First-principles data

MEAM (force field) predicts that rhombohedral MnFe3Co3 (R3m, No. 160) has a volume of the unit cell (hexagonal axes, Z = 3) of 242.6 Å³. DFT-r2SCAN gives Ti4AuAl11 (I4/mmm) a volume of the unit cell (32 atoms) of 495.0 Å³ and a volume per atom of 15.47 Å³. AM05 predicts that YPtSb (F-43m) has a volume of the unit cell of 277.7 Å³ and a number of atoms in the cell of 12. WC predicts that trigonal Rb2LiCrI6 (P-3m1, No. 164) has a volume of the unit cell (Z = 1) of 374.3 Å³ and a volume per atom of 37.43 Å³. MACE-MPA-0 (machine-learned potential) predicts that NiAs-type CrAs (P63/mmc) has a volume of the unit cell (4 atoms) of 65.97 Å³. DFT-PBE predicts that NdMo3Fe9 (Imm2) has a volume of the unit cell (Z = 2) of 357.2 Å³. optB88-vdW gives Al6P2AsSb3 (P3m1) a volume of the unit cell of 308.2 Å³ and a number of formula units Z of 1. MACE-MPA-0 (machine-learned potential) predicts that monoclinic RhCu3Al8 (C2, No. 5) has a volume of the unit cell (Z = 2) of 361.8 Å³ and a volume per atom of 15.07 Å³. PET-OMat-S (machine-learned potential) gives monoclinic Al6PSb3As2 (Pm, No. 6) a volume of the unit cell (Z = 1) of 314.7 Å³. DFT-r2SCAN gives cubic lithium oxide (Fm-3m, No. 225) a volume of the unit cell (Z = 4) of 95.61 Å³. r²SCANh gives cubic Ru2TiGe (Fm-3m, No. 225) a volume of the unit cell (16 atoms) of 218.1 Å³. EAM (force field) predicts that L12 FeNi3 (Pm-3m) has a volume of the unit cell of 44.40 Å³, a number of atoms in the cell of 4 and a volume per atom of 11.10 Å³. DFT-PBEsol gives rhombohedral LaGaO3 (R-3c) a volume of the unit cell (hexagonal axes, 30 atoms) of 351.1 Å³. DFT-r2SCAN gives orthorhombic Y4N3F (Cmmm, No. 65) a volume of the unit cell (16 atoms) of 234.9 Å³. DFT-HSE06 gives tetragonal Heusler MnRh2Sb a volume of the unit cell (8 atoms) of 122.4 Å³. r²SCAN+rVV10 predicts that Pb2H2Cl4 (P21/c) has a volume of the unit cell (Z = 2) of 413.8 Å³. MACE-MPA-0 (machine-learned potential) gives tetragonal Ti3RhMnCo (I4/mmm, No. 139) a volume of the unit cell (Z = 4) of 328.6 Å³. DFT-r2SCAN predicts that CoPdBe (I4mm) has a volume of the unit cell of 67.38 Å³ and a number of atoms in the cell of 6. DFT-PBEsol gives fluorite-type platinum dialuminide (Fm-3m, No. 225) a volume of the unit cell of 205.0 Å³ and a number of atoms in the cell of 12. PBEsol+D3 gives tetragonal sodium hydrosulfide (I4/m, No. 87) a volume of the unit cell (Z = 8) of 381.4 Å³. DFT-PBEsol predicts that orthorhombic Cu2SnSTe2 (Imm2, No. 44) has a volume of the unit cell (12 atoms) of 299.9 Å³. DFT-r2SCAN predicts that Tm3PbC (Pm-3m) has a volume of the unit cell (Z = 1) of 110.8 Å³. DFT-r2SCAN gives monoclinic Ag5Sn (C2, No. 5) a volume of the unit cell of 218.9 Å³, a number of atoms in the cell of 12 and a volume per atom of 18.24 Å³. r²SCAN+D4 predicts that orthorhombic CsNC (Amm2, No. 38) has a volume of the unit cell of 151.2 Å³, a number of formula units Z of 2 and a volume per atom of 25.21 Å³. MACE-MPA-0 (machine-learned potential) predicts that rhombohedral AuCu5Sn6 (R-3, No. 148) has a volume of the unit cell (hexagonal axes, 36 atoms) of 726.0 Å³. DFT-r2SCAN predicts that orthorhombic Ca2Al4SnGe (Cmmm, No. 65) has a volume of the unit cell (16 atoms) of 334.7 Å³. DFT-r2SCAN gives rhombohedral calcium hexafluoroplumbate (R-3, No. 148) (remark: doubtful) a volume of the unit cell (hexagonal axes, 24 atoms) of 405.8 Å³. PET-MAD-S 1.6 (machine-learned potential) predicts that La2HfRh4Si3 (P-4m2) has a volume of the unit cell (10 atoms) of 183.3 Å³. r²SCAN+rVV10 predicts that 2H-SnS2 (P-3m1) has a volume of the unit cell (Z = 1) of 69.15 Å³. MACE-MPA-0 (machine-learned potential) predicts that trigonal SrBi2O6 (P-31m, No. 162) has a volume of the unit cell (Z = 1) of 151.5 Å³ and a volume per atom of 16.83 Å³. PET-MAD-S 1.6 (machine-learned potential) predicts that rhombohedral AgIn2BiI6 (R3, No. 146) has a volume of the unit cell (hexagonal axes, 30 atoms) of 1250 Å³. DFT-r2SCAN predicts that ReB2-type manganese diboride (P6_3/mmc, No. 194) has a volume of the unit cell of 46.02 Å³, a number of atoms in the cell of 6 and a volume per atom of 7.670 Å³.